According to r2SCAN, CuPd$_{3}$Ba$_{4}$ in Pmm2 has a plasma frequency ω$_{p}$ of 2.96 eV, a v$_{F}$,rms of 4.84 ×10⁵ m/s, a ρ$_{0λ}$ product of 29.4 ×10⁻¹⁶ Ω m², an ω$_{p}$,min of 2.64 eV, a maximum plasma frequency of 3.38 eV and a resistivity scaling figure of merit ρλ for the best axis of 24.3 ×10⁻¹⁶ Ω m².

At the r2SCAN level, CaLaZnGe in F-43m shows a plasma frequency ω$_{p}$ of 4.37 eV, a v$_{F}$,rms of 4.97 ×10⁵ m/s and a ρ$_{0λ}$ product of 13.6 ×10⁻¹⁶ Ω m².

At the r2SCAN level, Sr2Pt5Ga4 in Fmmm shows a plasma frequency ω$_{p}$ of 3.50 eV, a v$_{F}$,rms of 5.57 ×10⁵ m/s, a ρ$_{0λ}$ product of 24.3 ×10⁻¹⁶ Ω m², an ω$_{p}$,min of 2.21 eV, a maximum plasma frequency of 4.77 eV and a resistivity scaling figure of merit ρλ for the best axis of 14.1 ×10⁻¹⁶ Ω m².

According to r2SCAN, TiCu$_{2}$Sb in P4/mmm has a plasma frequency ω$_{p}$ of 4.32 eV, a v$_{F}$,rms of 5.08 ×10⁵ m/s, a ρ$_{0λ}$ product of 13.9 ×10⁻¹⁶ Ω m², an ω$_{p}$,min of 3.64 eV, a maximum plasma frequency of 4.62 eV and a resistivity scaling figure of merit ρλ for the best axis of 12.0 ×10⁻¹⁶ Ω m².

According to r2SCAN, Zn$_{2}$CuSc in Fm$\bar{3}$m has a plasma frequency ω$_{p}$ of 4.93 eV, a v$_{F}$,rms of 6.21 ×10⁵ m/s and a ρ$_{0λ}$ product of 13.4 ×10⁻¹⁶ Ω m².

According to r2SCAN, Zn$_{3}$Ag$_{2}$Mg in C2/m has a plasma frequency ω$_{p}$ of 7.64 eV, a v$_{F}$,rms of 12.2 ×10⁵ m/s, a ρ$_{0λ}$ product of 10.8 ×10⁻¹⁶ Ω m², an ω$_{p}$,min of 7.23 eV, a maximum plasma frequency of 8.26 eV and a resistivity scaling figure of merit ρλ for the best axis of 9.50 ×10⁻¹⁶ Ω m².

According to r2SCAN, GaNi$_{4}$La$_{2}$Ge$_{3}$ in P$\bar{4}$m2 has a plasma frequency ω$_{p}$ of 4.00 eV, a v$_{F}$,rms of 3.86 ×10⁵ m/s, a ρ$_{0λ}$ product of 12.8 ×10⁻¹⁶ Ω m², an ω$_{p}$,min of 2.94 eV, a maximum plasma frequency of 4.44 eV and a resistivity scaling figure of merit ρλ for the best axis of 10.2 ×10⁻¹⁶ Ω m².

According to r²SCAN+rVV10, SnPd$_{2}$Te$_{3}$ in P$\bar{3}$m1 has a plasma frequency ω$_{p}$ of 4.19 eV, a v$_{F}$,rms of 5.36 ×10⁵ m/s, a ρ$_{0λ}$ product of 16.5 ×10⁻¹⁶ Ω m², an ω$_{p}$,min of 3.88 eV, a maximum plasma frequency of 4.33 eV and a resistivity scaling figure of merit ρλ for the best axis of 15.8 ×10⁻¹⁶ Ω m².

According to r2SCAN, Pt$_{7}$Rh$_{2}$La$_{3}$ in R$\bar{3}$m has a plasma frequency ω$_{p}$ of 2.72 eV, a v$_{F}$,rms of 2.87 ×10⁵ m/s, a ρ$_{0λ}$ product of 21.8 ×10⁻¹⁶ Ω m², an ω$_{p}$,min of 1.94 eV, a maximum plasma frequency of 3.04 eV and a resistivity scaling figure of merit ρλ for the best axis of 18.5 ×10⁻¹⁶ Ω m².

At the r2SCAN level, Au$_{2}$IrMg$_{5}$ in Pbam shows a plasma frequency ω$_{p}$ of 4.41 eV, a v$_{F}$,rms of 7.74 ×10⁵ m/s, a ρ$_{0λ}$ product of 21.2 ×10⁻¹⁶ Ω m², an ω$_{p}$,min of 3.86 eV, a maximum plasma frequency of 4.76 eV and a resistivity scaling figure of merit ρλ for the best axis of 18.5 ×10⁻¹⁶ Ω m².

At the r2SCAN level, RhNi$_{2}$Cr in Pmm2 shows a plasma frequency ω$_{p}$ of 3.88 eV, a v$_{F}$,rms of 2.61 ×10⁵ m/s, a ρ$_{0λ}$ product of 9.31 ×10⁻¹⁶ Ω m², an ω$_{p}$,min of 2.70 eV, a maximum plasma frequency of 4.76 eV and a resistivity scaling figure of merit ρλ for the best axis of 6.79 ×10⁻¹⁶ Ω m².

At the r2SCAN level, CoLa$_{3}$Ca in Pm$\bar{3}$m shows a plasma frequency ω$_{p}$ of 2.20 eV, a v$_{F}$,rms of 2.31 ×10⁵ m/s and a ρ$_{0λ}$ product of 25.6 ×10⁻¹⁶ Ω m².